CaS2C2O6F6 in R-3 (+2.4% biaxial strain in the (0001) plane, other dimensions held) was studied in PET-OMat-S+D3(BJ) (machine-learned potential), where its energy relative to the unstrained structure equals 0.732 meV per atom and its average in-plane stress (tensile positive) equals 0.283 GPa.